compound; symmetry; theory; result
Sc5Sb2As2S; Imm2; MACE-MPA-0 (machine-learned potential); conventional cell volume (Z = 2) 442.5 Å³
Zn4Si; Cmmm; HSE; conventional cell volume (Z = 2) 165.3 Å³
ThMn2; Fd-3m; r²SCAN; conventional cell volume (Z = 8) 493.0 Å³
ordered Ga0.25Al0.75Sb0.5As0.5; Amm2; PET-OMat-S (machine-learned potential); "conventional cell volume (16 atoms) 428.7 Å³; volume per atom 26.79 Å³"
IrRhAl2; P4/mmm; r²SCAN; conventional cell volume (Z = 1) 53.33 Å³
ordered GaP0.25As0.25Sb0.5; Cm; LDA; "conventional cell volume (16 atoms) 394.6 Å³; volume per atom 24.66 Å³"
Li2CdAl2Te5; C2; HSEsol; "conventional cell volume (20 atoms) 599.2 Å³; volume per atom 29.96 Å³"
PtAu4In; P-6m2; GGA-PBEsol; conventional cell volume (Z = 1) 104.6 Å³